Computed values

PET-OMat-S (machine-learned potential) predicts that Pd₄Ni₂Ge₃ (space group Amm2) has a unit cell volume of 259.4 Å³ and a number of atoms in the cell of 18.
r²SCAN predicts that Na₂AuAs (space group Cmcm) has a unit cell volume (16 atoms) of 359.3 Å³ and a volume per atom of 22.46 Å³.
PBEsol predicts that villiaumite (sodium fluoride) has a unit cell volume (Z = 4) of 99.13 Å³.
r2SCAN+rVV10 predicts that Ag₃AuCl₈ (space group C2/m) has a unit cell volume (24 atoms) of 581.8 Å³ and a volume per atom of 24.24 Å³.
HSE06 predicts that CsRb₂ScF₆ (space group Fm3̄m) has a unit cell volume of 886.4 Å³, a number of formula units Z of 4 and a volume per atom of 22.16 Å³.
r2SCAN+D3(BJ) gives GaSBr (space group C2/m) a unit cell volume (Z = 4) of 313.3 Å³.
LAK predicts that LaBiTi₂O₆ (space group P4/mmm) has a unit cell volume of 127.8 Å³, a number of atoms in the cell of 10 and a volume per atom of 12.78 Å³.
r²SCAN predicts that BaIr₂GaAs (space group I4mm) has a unit cell volume (Z = 2) of 212.8 Å³ and a volume per atom of 21.28 Å³.
PBEsol predicts that HfZrSn2Te8 (space group I-4m2) has a unit cell volume of 820.0 Å³ and a number of formula units Z of 2.
LDA predicts that LiC₁₂ (space group P6/mmm) has a unit cell volume of 108.0 Å³, a number of atoms in the cell of 13 and a volume per atom of 8.309 Å³.
PET-MAD-S 1.6 (machine-learned potential) predicts that SrMgPt2Sn (space group I-4m2) has a unit cell volume of 222.7 Å³ and a number of atoms in the cell of 10.
HSE06+D3 gives C15 YRh₂ a unit cell volume (24 atoms) of 399.4 Å³ and a volume per atom of 16.64 Å³.
PET-OMat-S (machine-learned potential) gives LaZn₃Si (space group I4mm) a unit cell volume (10 atoms) of 191.2 Å³.
MACE-MPA-0 (machine-learned potential) predicts that Cs2Pd3Se4 (space group Fmmm) has a unit cell volume of 1085 Å³ and a number of atoms in the cell of 36.
r²SCAN gives LiMg₂Ru (space group Fm3̄m) a unit cell volume of 255.0 Å³, a number of atoms in the cell of 16 and a volume per atom of 15.94 Å³.
PBEsol gives TaNi₃ (space group P6₃/mmc) a unit cell volume (Z = 2) of 95.04 Å³.